Calculations on CoNiSe₂ (Cm) with r2SCAN meta-GGA yield a volumetric mass density of 5.94 g/cm3, a formation energy with respect to competing phases of 118 meV/atom, a cohesive energy per atom of 3.82 eV/atom and a Fermi-level density of states of 0.06 per eV per atom.